DFT results

monoclinic Cs$_2$Sr$_2$STe$_2$ [C2/m] | HSE06 | volume of the conventional unit cell (14 atoms): 662.6 Å³ | volume per atom: 47.33 Å³
trigonal NiGeWO$_6$ [P321] | r²SCAN+U | unit cell volume: 266.8 Å³ | number of atoms in the cell: 27
monoclinic Li$_3$AlS$_3$ [C2] | r²SCAN+rVV10 | volume of the conventional unit cell (Z = 4): 498.1 Å³
RbScSe2 [P63/mmc] | r²SCAN+rVV10 | conventional cell volume (Z = 2): 216.6 Å³ | volume per atom: 27.08 Å³